| formula | space group | functional | result |
|---|---|---|---|
| BaSrMnZn2As2O2 | I4mm, #107 | PBEsol | conventional cell volume 320.3 Å³; number of atoms in the cell 18; volume per atom 17.80 Å³ |
| Cs2AuBr4 | I4/mmm, #139 | PBEsol | unit cell volume (14 atoms) 509.4 Å³; volume per atom 36.39 Å³ |
| BiTaO3Te | P21/m, #11 | r2SCAN | unit cell volume 247.6 Å³; number of formula units Z 2 |
| HgZnSnSe2S2 | C2, #5 | PET-OMAD-S (machine-learned potential) | cell volume V 353.2 Å³; number of formula units Z 2 |
| SrCeAuTeSe2 | C2/m, #12 | r2SCAN+rVV10 | cell volume V (24 atoms) 692.9 Å³; volume per atom 28.87 Å³ |
| FeGa2 | Fddd, #70 | r2SCAN | unit-cell volume (Z = 8) 307.2 Å³ |
| CdMg2Zn2STe4 | Cm | HSE12 | unit cell volume 595.6 Å³; number of formula units Z 2 |
| aluminum selenide | R-3c, #167 | LDA | cell volume V (hexagonal axes, Z = 6) 599.6 Å³ |
| CaCu2GeSi | I4mm, #107 | MACE-MPA-0 (machine-learned potential) | volume of the conventional unit cell (Z = 2) 171.9 Å³; volume per atom 17.19 Å³ |
| CdCu4 | I4/m, #87 | r2SCAN | cell volume V 131.2 Å³; number of formula units Z 2 |
| CaC2N2Se2 | C2/c, #15 | r2SCAN+D3(BJ) | unit cell volume 516.0 Å³; number of formula units Z 4; volume per atom 18.43 Å³ |
| Ga4B3P7 | R3, #146 | HSE06 | unit-cell volume (hexagonal axes) 675.0 Å³; number of atoms in the cell 42 |
| BaCaPt4 | F-43m, #216 | PBEsol | cell volume 466.8 Å³; number of formula units Z 4 |
| Rb3HfSbS2 | Cm, #8 | PBE | volume of the unit cell 509.3 Å³; number of formula units Z 2 |
| CePa2O7 | R-3m | HSE06 | unit cell volume (hexagonal axes) 399.0 Å³; number of atoms in the cell 30 |
| In3PAsBi | Imm2 | r2SCAN+D3(BJ)-ATM+SOC | unit cell volume (12 atoms) 362.5 Å³ |